HfSiC2 (P6_3mc) | PBE | unit cell volume: 107.2 Å³ | number of formula units Z: 2 | volume per atom: 13.40 Å³
2H-ZnSe | r²SCAN | unit cell volume (Z = 2): 90.97 Å³
CuGaS2 (copper gallium sulfide) (Ama2) | WC | unit cell volume: 597.2 Å³ | number of formula units Z: 8
SrCu4F12 (strontium copper fluoride) (Im-3) | r²SCAN | unit cell volume: 443.7 Å³ | number of atoms in the cell: 34
Au2Al3 (P-3m1) | r²SCAN | unit cell volume (Z = 1): 88.15 Å³
Sr2ZnSi (strontium zinc silicide) (Amm2) | PET-OMAD-S (machine-learned potential) | unit cell volume (8 atoms): 227.6 Å³
Ir-Rh-Zn-Sn compound IrRhZnSn (F-43m) | PBEsol | unit cell volume (Z = 4): 239.3 Å³
Mg2Cd3STe4 (Imm2) | PBEsol (remark: doubtful: it relaxed to a cell whose proportions differ from the given one's by over 8%) | unit cell volume: 630.9 Å³ | number of formula units Z: 2
TiGe (titanium germanide) (F-43m) | PET-MAD-S 1.6 (machine-learned potential) | unit cell volume: 196.3 Å³ | number of atoms in the cell: 8
InGaPSb (Pmm2) | PBEsol | unit cell volume: 107.3 Å³ | number of formula units Z: 1 | volume per atom: 26.84 Å³
In3Al2P4Sb (Imm2) | PBEsol | unit cell volume: 497.6 Å³ | number of formula units Z: 2
ZrSn3S8 (zirconium tin sulfide) (R-3m) | AM05 | unit cell volume (hexagonal axes, Z = 3): 846.4 Å³
wurtzite ZnTe | Stillinger-Weber (force field) | unit cell volume (4 atoms): 113.5 Å³
ScAsSSe3 (P1) | AM05 | unit cell volume: 157.0 Å³ | number of atoms in the cell: 6
Sr2Cu2ZrSe5 (strontium copper zirconium selenide) (C2/m) | r²SCAN | unit cell volume (20 atoms): 470.1 Å³
Zr2MnSb3 (zirconium manganese antimonide) (P-4m2) | r²SCAN | unit cell volume: 138.1 Å³ | number of atoms in the cell: 6
SnSSe (P2/m) | PBE+D3(BJ) | unit cell volume (6 atoms): 144.6 Å³
In2Al2PAs3 (P3m1) | vdW-DF-C09 | unit cell volume: 202.6 Å³ | number of formula units Z: 1
Ca-Ru-Ga compound Ca2Ru2Ga3 (C2/m) | r²SCAN | unit cell volume (14 atoms): 275.4 Å³
Cs3KFeSe3 (cesium potassium iron selenide) (P31c) | r2SCAN+rVV10 | unit cell volume: 604.3 Å³ | number of formula units Z: 2 | volume per atom: 37.77 Å³
ScPd2Ge3 (I4/mmm) | r²SCAN | unit cell volume: 424.8 Å³ | number of formula units Z: 4
S (P3_221) | PBEsol+SOC | unit cell volume (3 atoms): 74.29 Å³
Na5YW4O16 (sodium yttrium tungsten oxide) (I4_1/a) | r²SCAN | unit cell volume: 1431 Å³ | number of atoms in the cell: 104
CaSeO4 (I4_1/amd) | r²SCAN | unit cell volume: 329.5 Å³ | number of atoms in the cell: 24